Simulation summary

Task: estimate the MACE-MPA-0+D3(BJ) (machine-learned potential) result for barytocalcite BaCaC2O6.
Answer: formation energy -2.50 eV per atom

Q: What does r²SCAN+SOC give for MgAuSb (F-43m)?
A: The formation energy is -0.50 eV per atom.

Q: What does r²SCAN+rVV10 give for K1 Nd3 Te8 (P2_1/c)?
A: The formation energy is -1.34 eV per atom.

Q: What does r2SCAN meta-GGA give for Pt1 Sr2 Zn6 (P-3m1)?
A: The formation energy is -0.35 eV per atom.

Task: estimate the r2SCAN meta-GGA result for Co2 Ni1 Si2 Ti1 (P2_1/m).
Answer: formation energy -0.58 eV per atom

Task: estimate the r2SCAN meta-GGA result for N2 Ti3 (Fddd).
Answer: formation energy -1.68 eV per atom

Q: What does HSE06+D3 give for Al3 Bi1 Ga1 In1 Sb4 (R3m)?
A: The formation energy is -0.11 eV per atom.

Task: estimate the GGA-PBEsol result for ordered TiTa1.5Nb1.5 (Immm).
Answer: formation energy 0.02 eV per atom

Task: estimate the r2SCAN meta-GGA result for Cu3 Se4 Ti1 (P-43m).
Answer: formation energy -0.64 eV per atom

Q: What does r²SCAN+rVV10 give for C14H18O12S2Zn (P-1)?
A: The formation energy is -0.62 eV per atom.

Q: What does r2SCAN meta-GGA give for Na3 O3 P1 Se1 (R3c)?
A: The formation energy is -2.03 eV per atom.

Task: estimate the r2SCAN meta-GGA result for LaMg2Si2 (P4/mmm).
Answer: formation energy -0.53 eV per atom

Q: What does GGA-PBEsol give for Cu2ZnSnO4 (P1)?
A: The formation energy is -1.14 eV per atom.

Q: What does r2SCAN meta-GGA give for Ir2 La2 Si1 (C2/c)?
A: The formation energy is -0.92 eV per atom.

Q: What does r2SCAN meta-GGA give for Al6 Ca3 Cu2 Ni1 (R-3m)?
A: The formation energy is -0.36 eV per atom.

Q: What does r²SCAN+U give for Fe1 Ge2 La1 O7 (P2_1/c)?
A: The formation energy is -2.36 eV per atom.

Task: estimate the r2SCAN meta-GGA result for Ba4 Mg5 Y1 (P4/mmm).
Answer: formation energy -0.04 eV per atom

Task: estimate the r2SCAN meta-GGA result for Nb2 Ta1 W8 (C2/m).
Answer: formation energy -0.06 eV per atom

Task: estimate the r2SCAN meta-GGA result for Au1 In3 Pd5 (P6_3/mcm).
Answer: formation energy -0.51 eV per atom

Task: estimate the r²SCAN+U result for quadruple perovskite NdCu3Fe4O12.
Answer: formation energy -1.62 eV per atom

Q: What does r2SCAN meta-GGA give for O2 P1 Se1 Ti4 (P-6m2)?
A: The formation energy is -1.78 eV per atom.

Task: estimate the r²SCAN+rVV10 result for Br2 P1 Pu1 Tb1 (P3m1).
Answer: formation energy -1.90 eV per atom

Q: What does r2SCAN meta-GGA give for Au1 Be1 Ta1 (Pnma)?
A: The formation energy is -0.22 eV per atom.

Q: What does r²SCAN+rVV10 give for Sr5Ca5Bi6 (Amm2)?
A: The formation energy is -1.06 eV per atom.